First-principles data

Crystal, System, Functional, Minimum energy found with respect to the nearest pair for charge -3 and defect–defect distance 3.88 Å [eV], Minimum energy found with respect to the nearest pair for charge -3 and defect–defect distance 4.05 Å [eV], Minimum energy found with respect to the nearest pair for charge -3 and defect–defect distance 4.27 Å [eV], Minimum energy found with respect to the nearest pair for charge -3 and defect–defect distance 4.4 Å [eV], Minimum energy found with respect to the nearest pair for charge -3 and defect–defect distance 4.47 Å [eV], Minimum energy found with respect to the nearest pair for charge -3 and defect–defect distance 4.52 Å [eV]
monoclinic ZrO₂, C_{O}–Sc_{Zr}, DFT (r2SCAN), -0.37, -0.33, -0.37, -0.41, -0.36, -0.31